Crystal  Space group  Functional  Density of states at the Fermi energy [per eV per atom]
Sc2VNi9  P4/mmm  r2SCAN meta-GGA  0.39
Ca2Ir2Al  Immm  r2SCAN meta-GGA  0.33
N2Sb3Sr2Y4  I4/mmm  r2SCAN+rVV10  0.25
SrPd5Sn2  Immm  r2SCAN meta-GGA  0.48
ordered Zr3In0.5Ga0.5  P4/mmm  r2SCAN meta-GGA  0.68
Ba4CrNb3O12  Im-3m  r2SCAN+U  0.19
AsNiZr  P63/mmc  r2SCAN meta-GGA  0.094
Al6FeSi2  P-62m  r2SCAN meta-GGA  0.19
Mg8In2Sb  C2/m  r2SCAN meta-GGA  0.40
AuNdSn  P63mc  r2SCAN meta-GGA  0.14
Au3Ba2Sb4Sn  P-4m2  r2SCAN+rVV10  0.26
Au4Pd5Zn  P4/mmm  r2SCAN meta-GGA  0.40